Task: estimate the r2SCAN with HSE06 band edges result for interstitial O in Hf₃O₈Sr₂ (C2/m).
Answer: unpaired electron count at charge +2 0.00, unpaired electron count at charge +1 1, unpaired electron count at charge 0 0.00, unpaired electron count at charge -1 1 and unpaired electron count at charge -2 0.00

Q: What does r²SCAN give for Cu₁₀LaZr (Pmmm)?
A: The Drude plasma energy ħΩ_p is 4.19 eV, the RMS Fermi velocity is 3.73 ×10⁵ m/s, the interconnect figure of merit ρλ is 11.4 ×10⁻¹⁶ Ω m², the minimum plasma energy ħω_p is 3.48 eV, the ω_p,max is 5.24 eV and the resistivity–mean free path product along the best axis is 7.83 ×10⁻¹⁶ Ω m².

Task: estimate the PET-OMat-S (machine-learned potential) result for Ag₃Al₅ (Cm) (remark: without LO-TO splitting).
Answer: highest optical phonon frequency at Γ 322 cm-1

Q: What does PBEsol give for CoGa₂Mn₃V₂ (R3m)?
A: The formation enthalpy is -0.3 eV atom⁻¹.

Task: estimate the r2SCAN+rVV10 result for C₁₀H₈CoN₂S₂ (C2/c).
Answer: b-axis hole effective mass 5.4 mₑ and m_h at 16° to [100] 14 mₑ

Q: What does r²SCAN give for HfOZr (P3m1)?
A: The magnetization M is 0.0 μB per atom.

Q: What does r2SCAN+rVV10 give for amorphous Zr60La40 oxide (remark: a learned potential made the glass)?
A: The constant-volume specific heat (harmonic approximation, 500 K) is 0.459 J/(g K) and the constant-volume specific heat (harmonic approximation, 600 K) is 0.471 J/(g K).

Task: estimate the PBE0 result for chalcopyrite AgInSe2 (I-42d) (+1% biaxial strain in the (110) plane, other dimensions held).
Answer: calculated direct band gap 1.553 eV
When unstrained AgInSe2 (chalcopyrite, I-42d) is measured, the band gap is 1.24 eV (300 K).

Task: estimate the r2SCAN+rVV10 result for MoSe₆W₂ (P6̄m2) (remark: without LO-TO splitting).
Answer: highest optical phonon frequency at Γ 355 cm-1

Task: estimate the r²SCAN result for BaCa₄Te₅ (C2/m) (-4.5% biaxial strain in (001), no Poisson relaxation) (remark: without LO-TO splitting).
Answer: highest optical phonon frequency at Γ 226 cm-1

Q: What does r²SCAN give for NO₂Ti₆ (Pnnm)?
A: The elastic modulus c44 is 137 GPa, the elastic modulus c55 is 115 GPa and the elastic modulus c66 is 127 GPa.

Task: estimate the r²SCAN result for Sc4Mg3Co (P4/mmm).
Answer: hyperbolic window width 0.00 eV and mean interband ε″ (800–2500 nm) 32

Task: estimate the PBE0 result for N on O's site next to Si on Ga's site in InGaZnO4 (P2/m) (an ordered alloy).
Answer: binding energy of the complex for N_{O}[0] + Si_{Ga}[+1] -> (N_{O}-Si_{Ga})[+1] (positive means attraction) 0.02 eV and binding energy of the complex for N_{O}[-1] + Si_{Ga}[+1] -> (N_{O}-Si_{Ga})[0] (positive means attraction) 0.64 eV

Q: What does r²SCAN give for a substitutionally disordered alloy of BaMo₀.₁W₀.₉O₄ (I4₁/a)?
A: The formation enthalpy is -2.9 eV atom⁻¹.

Task: estimate the r2SCAN with HSE06's shift result for HfAlTiNbOx glass (Hf:Al:Ti:Nb = 30:29:22:19) (remark: a learned potential made the glass).
Answer: calculated E_Tauc 4.363 eV and n at 633 nm 2.084

Task: estimate the r²SCAN result for BiLiNa₄O₅ (C2/m).
Answer: calculated E_g^dir 1.69 eV and calculated SOC-corrected band gap 1.65 eV

Q: What does r2SCAN+rVV10 shifted to the HSE06 gap give for BaSe₂Te (P2/m)?
A: The refractive index n for 589 nm light polarised nearly normal to the b–c plane is 2.50, the n(589 nm) at 9° from c is 4.44 and the b-axis refractive index at 589 nm is 4.99.

Task: estimate the r²SCAN result for As₄HfNi₃PdTiZr (Pm).
Answer: average volume of hafnium atoms by Bader partitioning 13.3 Å³, average volume of zirconium atoms by Bader partitioning 13.9 Å³, average volume of titanium atoms by Bader partitioning 10.4 Å³, average volume of nickel atoms by Bader partitioning 12.8 Å³, average volume of palladium atoms by Bader partitioning 17.9 Å³ and average volume of arsenic atoms by Bader partitioning 20.5 Å³

Task: estimate the r2SCAN+rVV10 result for Cu(110) (Fm3̄m) on a Cu₃TaS₄(110) (P4̄3m) substrate, lattice match 3.
Answer: closest atomic contact across the interface 2.25 angstrom and dipole potential step across the interface -1.25 eV

Task: estimate the PBEsol result for Ru incorporated on the Bi sublattice in Bi₂O₆Sr (P3̄1m) (Ru doping level: 6.25%).
Answer: M_tot per cell 3 Bohr magnetons and largest local spin magnetic moment μ_spin 1.402 Bohr magnetons

Task: estimate the r²SCAN result for Ge₂LaLiZn₂ (P3̄m1).
Answer: occupation n_4s per Ge atom 1.5, mean energy of the filled germanium 4s states measured from the Fermi level -8.83 eV, occupation n_4p per Ge atom 3.7 and mean energy of the filled germanium 4p states measured from the Fermi level -2.74 eV

Q: What does r2SCAN with HSE06 band edges give for the N vacancy in Al₇InN₈ (Cm) (Wyckoff site 4b, x = 0.03, y = 0.27, z = 0.19) (remark: further charges may be stable)?
A: The (+3/+2) thermodynamic transition level above the valence band edge is 0.19 eV, the (+3/+2) thermodynamic transition level below the conduction band edge is 4.34 eV, the (+2/+1) thermodynamic transition level above the valence band edge is 0.52 eV, the (+2/+1) thermodynamic transition level below the conduction band edge is 4.01 eV, the (+1/0) thermodynamic transition level above the valence band edge is 3.78 eV and the (+1/0) thermodynamic transition level below the conduction band edge is 0.75 eV.

Q: What does HSE06 give for the (100) surface of Ba2ZnSe3 (Pnma) (ending in half a plane of Ba over Se, from the bulk band edges)?
A: The VBM depth below vacuum is 4.9 eV.

Q: What does r2SCAN+rVV10 give for LiTl2AgSe4 (I-4)?
A: The distance to the convex hull is 18 meV atom⁻¹, the cohesive energy E_c is 3.00 eV atom⁻¹, the density is 6.28 g/cm^3 and the energy of formation including the spin-orbit interaction is -0.459 eV atom⁻¹.